Computed values

PET-MAD-S 1.6 (machine-learned potential) predicts that Mg₂CaH₆ (P4/mmm) (biaxially strained by +0.8% in the (110) plane) has an average volume per atom of 11.9 Å^3/atom. r²SCAN predicts that InZr₃N (C2/m) has an E_form of -0.98 eV/atom. r2SCAN+rVV10 gives ZnGdKSe₃ (Cmcm) a m_e*[100] of 3.0 m_e, an electron effective mass along c of 4.7 m_e and an electron effective mass m_e* along the b direction of 9.3 m_e. r2SCAN shifted to the HSE06 gap predicts that ZrHo₃Li₃S₈ (R3̄m) (remark: 4f levels left out) has a calculated optical absorption onset relative to E_g of 0.33 eV, a direct absorption edge (α = 10 μm⁻¹) of 3.48 eV, an α_dir(589 nm) of 0.00 per μm and an ideal solar cell efficiency for a 0.5 μm thick absorber with direct absorption only of 7.0 %.